Computed values

| compound | space group | theory | calculated fundamental gap including spin–orbit effects [eV] |
|---|---|---|---|
| AuCo2Hf | P4/mmm | DFT-r2SCAN | 0.00 |